First-principles data

## NbBr2F2 (Immm)
r2SCAN+rVV10 results
unit cell volume (20 atoms): 425.4 Å³

## Sc4Pd3Zn (P4/mmm)
r2SCAN meta-GGA results
conventional cell volume (8 atoms): 144.3 Å³

## bismuth orthovanadate (P2/m)
DFT (PBEsol) results
unit cell volume (Z = 1): 76.15 Å³

## Pd8Si3Ge (I4mm)
HSE06 hybrid DFT results
cell volume: 352.9 Å³
number of formula units Z: 2

## LaNiO2(O2) (P-1)
r2SCAN+U results
unit cell volume: 77.34 Å³
number of formula units Z: 1

## BaPdSi3 (Fmm2)
DFT (PBEsol) results
cell volume: 385.4 Å³
number of atoms in the cell: 20

## La12PdAuIn4 (P-62m)
DFT (PBEsol) results
volume of the unit cell: 541.1 Å³
number of formula units Z: 1

## Al2Ga3N3As2 (C2)
HSE06 hybrid DFT results
unit cell volume (20 atoms): 297.2 Å³
volume per atom: 14.86 Å³

## Mg3Sc (P63/mmc)
DFT (PBE) results
cell volume: 206.2 Å³
number of formula units Z: 2
volume per atom: 25.78 Å³

## BaSeF (Cmce)
r2SCAN+rVV10 results
volume of the conventional unit cell (24 atoms): 604.1 Å³
volume per atom: 25.17 Å³

## Na2AuSb2 (C2/m)
r2SCAN+rVV10 results
unit-cell volume (20 atoms): 515.0 Å³
volume per atom: 25.75 Å³

## Fe2Co5NiPd4 (Cm)
DFT (PBEsol) results
conventional cell volume (Z = 2): 291.1 Å³

## KPrO2 (R-3m)
r2SCAN+rVV10 results
unit cell volume (hexagonal axes, 12 atoms): 214.6 Å³
volume per atom: 17.88 Å³

## MoAlO4 (Cmmm)
r2SCAN meta-GGA results
unit-cell volume (12 atoms): 118.2 Å³

## CsRbB2C14 (Imm2)
DFT (PBEsol) results
cell volume: 510.6 Å³
number of formula units Z: 2
volume per atom: 14.18 Å³

## Zn2STe (R3m)
DFT (PBE) results
cell volume (hexagonal axes): 293.5 Å³
number of formula units Z: 3
volume per atom: 24.46 Å³

## MgFeSi4O10 (P4/ncc)
r2SCAN+U results
unit cell volume: 773.1 Å³
number of formula units Z: 4

## Al3As2Sb (P3m1)
PBE+D3(BJ) results
unit cell volume: 148.4 Å³
number of formula units Z: 1

## TiTaNb2 (Fm-3m)
r2SCAN meta-GGA results
unit cell volume: 286.1 Å³
number of formula units Z: 4

## La8CoRh3 (R-3m)
r2SCAN meta-GGA results
unit cell volume (hexagonal axes, 36 atoms): 1137 Å³

## sodium lanthanum disulfide (P2/m)
DFT (PBEsol) results
unit cell volume (12 atoms): 296.3 Å³
volume per atom: 24.69 Å³

## AgGa (P-6m2)
PBE+D3(BJ) results
unit cell volume (2 atoms): 33.52 Å³
volume per atom: 16.76 Å³

## BaPd3Au2 (P6/mmm)
MS-B86bl results
conventional cell volume (Z = 1): 121.7 Å³

## MgZnPo2 (I-42d)
r2SCAN+rVV10 results
volume of the conventional unit cell: 539.2 Å³
number of formula units Z: 4
volume per atom: 33.70 Å³

## LaRuOsSi2 (I-4m2)
r2SCAN meta-GGA results
unit-cell volume (Z = 2): 179.3 Å³
volume per atom: 17.93 Å³

## A15 V3Si (Pm-3n)
r2SCAN meta-GGA results
volume of the conventional unit cell: 102.4 Å³
number of atoms in the cell: 8

## Ba2Sr6Au (Fm-3m)
r2SCAN meta-GGA results
volume of the conventional unit cell: 1936 Å³
number of formula units Z: 4
volume per atom: 53.77 Å³

## WCr3O12 (Pm)
r2SCAN+rVV10 results
cell volume (Z = 1): 186.6 Å³

## HfNb2AlC4 (Pmmm)
r2SCAN meta-GGA results
unit cell volume: 89.40 Å³
number of formula units Z: 1
volume per atom: 11.17 Å³

## Ca2H3Br (P-3m1)
SevenNet-0 (machine-learned potential) results
unit cell volume: 90.59 Å³
number of atoms in the cell: 6
volume per atom: 15.10 Å³

## MgZnSiO4 (Imma)
DFT (PBEsol) results
unit cell volume (28 atoms): 267.7 Å³

## V6OsSi (Pm-3)
r2SCAN meta-GGA results
cell volume V: 105.1 Å³
number of formula units Z: 1